Calculated properties

CoGe7 in P-3m1 by r²SCAN -> unit-cell volume 1573 Å³, number of atoms in the cell 80
tetragonal ordered Ga₀.₅Al₀.₅P₀.₂₅As₀.₇₅ in No. 115 by PET-OMAD-S (machine-learned potential) -> cell volume (8 atoms) 177.3 Å³
BGa2AlN4 in P-42m by PBEsol -> unit-cell volume (8 atoms) 76.59 Å³, volume per atom 9.574 Å³
hcp Cd in P63/mmc by RPBE -> cell volume (2 atoms) 48.67 Å³
Co2Pt in I41/amd by PBEsol -> cell volume V 291.6 Å³, number of atoms in the cell 24, volume per atom 12.15 Å³
monoclinic CaO₆Sr₂Te in No. 14 by r²SCAN -> cell volume 279.0 Å³, number of atoms in the cell 20
Bi3AsSe2 in C2/c by r2SCAN+rVV10 -> volume of the conventional unit cell 657.1 Å³, number of formula units Z 4
rhombohedral InNi₃Sc₄ in No. 166 by PBEsol -> conventional cell volume (hexagonal axes) 404.1 Å³, number of atoms in the cell 24, volume per atom 16.84 Å³
rhombohedral AlO₄ScZn in No. 160 by PBEsol -> unit cell volume (hexagonal axes) 225.7 Å³, number of formula units Z 3
rhombohedral Ag₃CsK₂Sb₂ in No. 166 by PET-OMat-S+D3(BJ) (machine-learned potential) -> volume of the conventional unit cell (hexagonal axes, Z = 3) 753.8 Å³
hexagonal AsKSn in No. 186 by PBEsol -> conventional cell volume (6 atoms) 184.7 Å³, volume per atom 30.78 Å³
BaPbCaWO6 in I-4 by r²SCAN -> unit-cell volume (Z = 2) 289.2 Å³
monoclinic Cu₅S in No. 12 by WC -> unit cell volume (Z = 2) 143.5 Å³
Zr5C4 in I4/m by PBEsol -> volume of the unit cell 255.6 Å³, number of formula units Z 2
cubic LiMgPtSn in No. 216 by optB88-vdW -> unit cell volume 277.5 Å³, number of formula units Z 4, volume per atom 17.34 Å³
orthorhombic MgSiSr in No. 62 by r²SCAN -> volume of the unit cell 304.4 Å³, number of formula units Z 4
tetragonal InLaRh₂Sb in No. 107 by PBEsol -> unit cell volume 215.1 Å³, number of atoms in the cell 10, volume per atom 21.51 Å³
orthorhombic Ca₂InN in No. 63 by r2SCAN+rVV10 -> conventional cell volume 346.4 Å³, number of formula units Z 4, volume per atom 21.65 Å³
rhombohedral H₆PbPt in No. 166 by WC -> unit cell volume (hexagonal axes) 234.1 Å³, number of formula units Z 3
orthorhombic Fe₂Mn in No. 67 by PBEsol -> volume of the conventional unit cell (Z = 4) 128.9 Å³
tetragonal BaCuLaMg₂ in No. 123 by AM05 -> conventional cell volume (5 atoms) 148.6 Å³
hexagonal CoGe₃Tb₂ in No. 191 by PBE -> cell volume V 238.6 Å³, number of formula units Z 2
trigonal AgInSe₄Zn₂ in No. 164 by r2SCAN+rVV10 -> unit-cell volume 181.2 Å³, number of atoms in the cell 8
triclinic AsF₇Sr in No. 2 by r²SCAN -> unit cell volume 248.8 Å³, number of atoms in the cell 18